Computed values

| compound | symmetry | functional | result |
|---|---|---|---|
| rhombohedral LiCd2BrCl4 | R3m, #160 | r2SCAN+D4 | conventional cell volume (hexagonal axes, 24 atoms) 601.2 Å³ |
| cubic calcium boride CaB6 | Pm-3m, #221 | GGA-PBEsol | cell volume V 70.42 Å³; number of atoms in the cell 7; volume per atom 10.06 Å³ |
| monoclinic copper rhenium oxide CuReO4 | P2_1/c, #14 | r2SCAN+U | volume of the conventional unit cell 286.6 Å³; number of atoms in the cell 24; volume per atom 11.94 Å³ |
| rhombohedral magnesium cadmium zinc selenide Mg2CdZnSe4 | R3m, #160 | PBEsol+D3(BJ) | conventional cell volume (hexagonal axes) 597.2 Å³; number of formula units Z 3 |
| rhombohedral gold iridium iodide Au3IrI6 | R-3, #148 | r2SCAN+rVV10 | conventional cell volume (hexagonal axes) 948.6 Å³; number of atoms in the cell 30; volume per atom 31.62 Å³ |
| BaMgCdGe2 | F222 | LDA | unit cell volume (20 atoms) 469.2 Å³ |
| LaCuGa2 | Cmcm | r²SCAN | volume of the conventional unit cell (16 atoms) 325.6 Å³; volume per atom 20.35 Å³ |
| trigonal Zr2Si4C5Ge | P3m1, #156 | rev-vdW-DF2 | unit-cell volume (12 atoms) 158.3 Å³ |
| TaMoCo3Al3 | Pmm2 | HSE | unit cell volume (Z = 1) 111.6 Å³; volume per atom 13.95 Å³ |
| rhombohedral CsKH6SnO6 | R3, #146 | SevenNet-0 (machine-learned potential) | unit-cell volume (hexagonal axes, 45 atoms) 551.3 Å³; volume per atom 12.25 Å³ |
| Mg7Nb18O36 | P-3m1 | r²SCAN | cell volume (Z = 1) 707.6 Å³ |
| Te2As2Se | C2/m | PET-OMAD-S+D3(BJ) (machine-learned potential) | cell volume V 241.0 Å³; number of formula units Z 2; volume per atom 24.10 Å³ |
| La2PdNiSn2 | P-6m2 | GGA-PBEsol | cell volume V 140.3 Å³; number of formula units Z 1 |
| Th2InH4 | I4/mcm | r2SCAN+SOC | unit cell volume (28 atoms) 396.1 Å³ |
| triclinic lanthanum scandium niobium oxide La7ScNb24O72 | P1, #1 | r²SCAN | cell volume (Z = 1) 1456 Å³; volume per atom 14.00 Å³ |
| tetragonal HgCdTeSe | P4/mmm, #123 | GGA-PBEsol | conventional cell volume 99.40 Å³; number of formula units Z 1 |
| Ti2SiSbTe2 | P-4m2 | LDA | conventional cell volume 118.3 Å³; number of atoms in the cell 6 |
| monoclinic Ru-Cu-Ni-Al compound Ru3CuNiAl5 | Pm, #6 | r²SCAN | cell volume 129.2 Å³; number of atoms in the cell 10; volume per atom 12.92 Å³ |
| tetragonal K-Sr-Bi compound KSrBi | P4/nmm, #129 | HSE | cell volume (Z = 2) 277.7 Å³; volume per atom 46.29 Å³ |
| monoclinic Hf2WGeO8 | P2, #3 | r²SCAN | unit-cell volume 165.3 Å³; number of formula units Z 1 |
| cubic Au-In compound AuIn2 | Fm-3m, #225 | PBEsol+D3 | conventional cell volume (12 atoms) 270.5 Å³; volume per atom 22.54 Å³ |
| orthorhombic Cd3SSe2 | Cmc2_1, #36 | Stillinger-Weber (force field) | unit-cell volume (Z = 4) 640.8 Å³ |
| monoclinic Ge2NPO | Cc, #9 | PET-OMat-S (machine-learned potential) | cell volume V (20 atoms) 341.4 Å³ |
| RbAgSiH6 | P312 | PBEsol+D3(BJ) | unit cell volume (9 atoms) 116.0 Å³ |